Calculated properties

Within HSE, TaAl3LaSr3O12 (#65) is found to have a calculated band gap in one spin channel of 5.31 eV.
Within HSE, MnRbTe2 (#119) is found to have a calculated band gap in one spin channel of 2.88 eV.
Ni5S4 (#121) was studied in HSE, where its calculated band gap in one spin channel equals 0.43 eV.
PaCm4O10 (#139) was studied in HSE, where its calculated band gap in one spin channel equals 4.53 eV.
Within HSE, Ta2Mn3Se8 (#55) is found to have a calculated band gap in one spin channel of 1.00 eV.
Within HSE, Cr4InS8 (#216) is found to have a calculated band gap in one spin channel of 1.93 eV.
Ti2La5O12 (#12) was studied in HSE, where its calculated band gap in one spin channel equals 4.56 eV.
Within HSE, Cu2BiO4 (#70) is found to have a calculated band gap in one spin channel of 2.29 eV.